## copper titanium sulfide (Cu₄TiS₄) (space group #121)
MACE-MPA-0 (machine-learned potential) results
cell volume (18 atoms): 315.9 Å³
volume per atom: 17.55 Å³

## AlPSeS₃ (space group #1)
r2SCAN meta-GGA results
cell volume: 143.0 Å³
number of atoms in the cell: 6
volume per atom: 23.84 Å³

## Li₄Pb₂S₅O (space group #8)
HSE06 hybrid DFT results
cell volume (Z = 2): 495.8 Å³
volume per atom: 20.66 Å³

## Mg-Zr compound MgZr₃ (space group #187)
HISS+SOC results
cell volume (Z = 1): 94.78 Å³

## Mg-Au-Cu compound MgAuCu₂ (space group #119)
rSCAN results
cell volume (8 atoms): 115.0 Å³

## orthorhombic SiP (space group Cmc21)
MACE-MPA-0 (a learned potential that was trained on PBE), at its own relaxed structure and not DFT's results
cell volume: 1038 Å³
number of formula units Z: 24
volume per atom: 21.62 Å³

## beta-Sn₃N₄
PET-MAD-S 1.6 (machine-learned potential) results
cell volume (14 atoms): 234.6 Å³

## Pd6Te3Se (space group R3)
HSE06 hybrid DFT results
cell volume (hexagonal axes, 30 atoms): 621.3 Å³
volume per atom: 20.71 Å³

## In2GaN3 (space group P3m1)
DFT (PBEsol) results
cell volume: 84.71 Å³
number of formula units Z: 1
volume per atom: 14.12 Å³

## Ba2MgF6 (space group I4/mmm)
WC results
cell volume (18 atoms): 264.1 Å³

## Ca-Bi compound CaBi₂ (space group #63)
vdW-DF3-opt2 results
cell volume: 365.4 Å³
number of formula units Z: 4

## barium zinc copper phosphide (BaZnCu₂P₂) (space group #164)
DFT (PBEsol) results
cell volume (6 atoms): 104.2 Å³

## zirconium titanium oxide (Zr₃TiO) (space group #221)
SCAN+rVV10 results
cell volume: 89.05 Å³
number of atoms in the cell: 5
volume per atom: 17.81 Å³

## α-Zn2V2O7 (space group C2/c)
r2SCAN meta-GGA results
cell volume: 579.5 Å³
number of atoms in the cell: 44
volume per atom: 13.17 Å³

## InGa₃P₂Bi₂ (space group #38)
GAM results
cell volume: 470.8 Å³
number of formula units Z: 2

## titanium molybdenum silicide (TiMoSi) (space group #189)
DFT (PBEsol) results
cell volume: 132.7 Å³
number of formula units Z: 3

## rubidium lithium plutonium bromide (RbLiPu₂Br₈) (space group #10)
r²SCAN+rVV10 results
cell volume: 415.4 Å³
number of formula units Z: 1
volume per atom: 34.62 Å³

## Y4As3 (space group R-3m)
r²SCAN+rVV10 results
cell volume (hexagonal axes): 560.7 Å³
number of formula units Z: 3
volume per atom: 26.70 Å³

## cadmium beryllium telluride (Cd₃BeTe₄) (space group #215)
r²SCAN+rVV10 results
cell volume: 249.3 Å³
number of atoms in the cell: 8

## KNbS2 (space group P63/mmc)
DFT (PBE) results
cell volume (Z = 2): 163.1 Å³
volume per atom: 20.39 Å³

## Rb₆OSe₂ (space group #164)
HSE06+D3 results
cell volume (Z = 1): 274.0 Å³

## BaAlGaSe4 (space group Ama2)
PET-OMat-S+D3(BJ) (machine-learned potential) results
cell volume: 798.1 Å³
number of formula units Z: 4

## Ti2CN (space group R-3m)
DFT (PBE) results
cell volume (hexagonal axes): 118.4 Å³
number of formula units Z: 3

## hafnium cobalt nickel silicide (HfCoNiSi₂) (space group #12)
DFT (PBEsol) results
cell volume (20 atoms): 261.8 Å³